Simulation summary

Al₄Ga₄ON₇ (R3m), intermediate pair configuration; optB88-vdW (remark: doubtful: it includes the strain energy of another functional's geometry); pair interaction energy E_int (negative values indicate attraction): 0.434 eV
C₁₄H₁₁NO₄S (P-1); r2SCAN+rVV10; m_e* (6° from [100]): 3.3 m_0; m_e* at 15° from the (010) plane normal: 22 m_0
In-Au-Ag compound In₂Au₂Ag (P-3m1); mBEEF; E_f: -0.3 eV atom⁻¹
bismuth copper sulfide Bi₅CuS₈ (C2); r2SCAN; elastic tensor component C46: -4.7 GPa
Sc2CrZrS6 (R3); r2SCAN; E_f: -1.8 eV atom⁻¹
PtMgAsO₆ (P-31c); r2SCAN; principal component of the electric field gradient at the magnesium site: -0.15 ×10²¹ V/m²; Mg-site field-gradient asymmetry parameter: 0.00; Mg NQCC (absolute value): 0.739 MHz; highest pure quadrupole resonance frequency of magnesium: 0.222 MHz; principal component of the electric field gradient at the arsenic site: 3.21 ×10²¹ V/m²; As-site field-gradient asymmetry parameter: 0.00
Zn0.75Pt0.25O (P63mc), random alloy; r2SCAN (remark: The cell didn't keep the structure that is given, since its atoms moved up to 1.2 Å from their sites, so its values are those of a distorted form); ⟨Zn–O⟩ bond length: 2.00 angstrom; ⟨Pt–O⟩ bond length: 2.18 angstrom
rubidium silver selenide RbAgSe₄ (P2₁2₁2₁), iodine-for-selenium substitution, on the 4a site, fractional coordinates 0.19, 0.86, 0.1; r2SCAN+rVV10 with HSE06 band edges; transition level ε(+1/0) measured from the VBM: 0.82 eV; transition level ε(+1/0) measured down from the CBM: 1.13 eV; transition level ε(0/-1) measured from the VBM: 1.02 eV; transition level ε(0/-1) measured down from the CBM: 0.93 eV
Hf-Mo-Pd compound Hf₂MoPd (P4/mmm); PET-MAD-S 1.6 (machine-learned potential); mean atomic volume: 18 Å^3/atom
t-HfO₂, hafnium monovacancy, defect formation energy minimized over growth conditions; r2SCAN with HSE06 band edges; defect formation enthalpy with the Fermi energy at midgap: 0.11 eV
niobium telluride Nb₃Te₄ (P6₃/m), at a temperature of 600 K; r2SCAN+rVV10 (remark: metallic, and in good metals electrons carry most of the heat; by r2SCAN, their part is 1.6 W/(m K) at 300 K; the lattice part leaves out scattering by electrons, so may be too high); lattice thermal conductivity κ_L in the a direction: 1.1 W m⁻¹ K⁻¹; κ_L,b: 1.1 W m⁻¹ K⁻¹; κ_L along c: 2.4 W m⁻¹ K⁻¹
In₃BF₆ (Cmcm), valence-band holes; HSE06 + SOC; thermopower at 900 K for a doping level of 1e+18 cm⁻³: 682 μV/K; thermopower at 900 K for a doping level of 1e+19 cm⁻³: 484 μV/K; thermopower at 900 K for a doping level of 1e+20 cm⁻³: 287 μV/K; thermopower at 900 K for a doping level of 1e+21 cm⁻³: 107 μV/K
Y-Sc-Cu compound YSc₅Cu₆ (Immm); r2SCAN; plasma frequency ω_p: 4.51 eV; Fermi-surface rms average of v_F: 4.75 ×10⁵ m/s; product of electrical resistivity ρ and carrier mean free path λ: 11.9 ×10⁻¹⁶ Ω m²; ω_p,min: 4.42 eV; maximum plasma energy ħω_p: 4.57 eV; figure of merit ρλ along the optimal transport axis: 11.4 ×10⁻¹⁶ Ω m²
Sr6As2PI3 (C2/m); r2SCAN+rVV10; closest Sr–P contact distance: 3.02 angstrom; closest Sr–As contact distance: 3.07 angstrom; closest Sr–I contact distance: 3.51 angstrom
In-Bi compound InBi (P4/nmm), (110) in-plane biaxial strain of +1.6%; mBEEF; E_strain: 2.015 meV per atom; average in-plane stress (tensile positive): 0.649 GPa
strontium iron hafnium oxide Sr₂FeHfO₆ (C2/m); r2SCAN+U; magnetic moment: 0.0 μB/atom
Sn₅GeSiC (Pm); optB88-vdW (remark: doubtful: it includes the strain energy of another functional's geometry); E_f: 0.4 eV atom⁻¹
Sr2TaN3 (Cmc21), W on Ta's site; DD-RSH-CAM (remark: further charges may be stable); transition level ε(+1/0) measured from the VBM: 3.42 eV; transition level ε(+1/0) measured down from the CBM: 0.46 eV; transition level ε(0/-1) measured from the VBM: 3.82 eV; transition level ε(0/-1) measured down from the CBM: 0.05 eV
tetragonal tungsten bronze Nb₅YK₂O₁₅; r2SCAN; m_e* in the ab plane: 3.0 m_0; c-axis electron effective mass: 0.48 m_0
Na3Ca2PuO6 (C2/m); r2SCAN+U; E above hull: 0.0 meV per atom; ρ: 4.95 g/cc
tetrarooseveltite (BiAsO₄); r2SCAN; Raman shift Δν̃ of the most intense peak: 808 cm-1; area percentage of the strongest Raman peak: 37; scattering efficiency of the most intense Raman band: 380 ×10⁻⁹ per cm per sr; Raman scattering efficiency dS/dΩ summed over all modes: 1000 ×10⁻⁹ per cm per sr; directionally averaged high-frequency permittivity: 4.97
Pb₃HgS₃Se (Pmmm); PBEsol; lowest zone-center optical phonon frequency (negative if imaginary): 12.55 cm-1
MgAu2Sn (Pm); r2SCAN; gold 5d occupation number per atom: 9.7; occupied Au 5d band center relative to the Fermi level: -5.07 eV; tin 5s occupation number per atom: 1.7; occupied Sn 5s band center relative to the Fermi level: -7.31 eV; tin 5p occupation number per atom: 2.9; occupied Sn 5p band center relative to the Fermi level: -3.82 eV
hafnium zirconium niobium nitride HfZr₂NbN₄ (P3m1); PBEsol+DMFT; max. long-lived d moment (PM state): 0.059 Bohr magnetons; highest instantaneous on-site magnetic moment of the d electrons: 1.581 Bohr magnetons; effective mass enhancement: 1.014